Calculated properties

Q: What does r²SCAN give for MgCuAl3 in P2_1/m?
A: The absorption cross section per unit volume of a small sphere in water from 400 to 700 nm is 6.2 μm²/μm³ and the absorption cross section per unit volume of a small sphere in water from 700 to 1350 nm is 1.7 μm²/μm³.

Task: estimate the r²SCAN result for AgAu6In in Amm2.
Answer: indium 5p occupation number per atom 2.5 and In 5p-band center vs. E_F (occupied states) -4.23 eV

Q: What does PET-OMat-S (machine-learned potential) give for MgPb2Ge2S5 in R3m (on the lattice of MgPb2Sn2S5)?
A: The wavenumber of the lowest-lying optical phonon at the Brillouin zone centre (negative if imaginary) is -67.05 cm^-1.

Task: estimate the r²SCAN result for Pd3B2 in R-3c.
Answer: density of states within about 0.2 eV of the Fermi energy 0.156 states/eV per atom

Task: estimate the HSE06 result for V on Mg's site in Mg2AsN3 in Cmc21.
Answer: (2+/+) CTL above the VBM 0.95 eV, (2+/+) CTL below the CBM 3.15 eV, (+/0) CTL above the VBM 3.02 eV and (+/0) CTL below the CBM 1.08 eV

Q: What does r2SCAN+rVV10 give for Rb4Pa3USe8 in R-3m?
A: The d_NN(Pa–Se) is 2.93 Å, the d_NN(U–Se) is 2.95 Å and the d_NN(Rb–Se) is 3.38 Å.

Q: What does r2SCAN+rVV10 shifted to the HSE06 gap give for AgInCl5 in C2/c?
A: The long-wavelength limit of the optical refractive index n_∞ is 2.09, the optical permittivity ε_opt is 4.35, the refractive index at 589 nm is 2.47, the static electronic birefringence is 0.441, the birefringence at a wavelength of 589 nm is 0.789 and the photon energy at which the direct absorption coefficient reaches 1 μm⁻¹ is 1.63 eV.

Q: What does HSE06 give for Cs3NaIrO6 in R-3c?
A: The largest magnitude of the magnetisation integrated over one Ir-centred atomic sphere is 0.39 μ_B.

Task: estimate the r2SCAN+rVV10 result for (NH4)2C8O4F4 in C2/m.
Answer: size of the N NMR quadrupolar coupling C_Q 0.133 MHz, highest nuclear quadrupole resonance frequency of nitrogen 0.121 MHz, EFG V_zz (F) 28.6 ×10²¹ V/m² and η of the EFG at F 0.18

Task: estimate the r2SCAN+rVV10 result for the NaInGeSe4(112) surface in I-4.
Answer: surface energy γ 0.50 J/m^2

Q: What does r²SCAN give for Mn migration by the interstitial mechanism in BAs (zinc-blende, charge +1, unpaired electrons: 4) (remark: this method missed its lab check)?
A: The 3D migration barrier is 1.56 eV.

Task: estimate the r2SCAN+rVV10 result for In2SiTe in I-42d.
Answer: indium 5s occupation number per atom 1.1, occupied In 5s band center relative to the valence band maximum -5.67 eV, indium 5p occupation number per atom 1.7, silicon 3p occupation number per atom 3.0, occupied Si 3p band center relative to the valence band maximum -2.27 eV and tellurium 5s occupation number per atom 1.7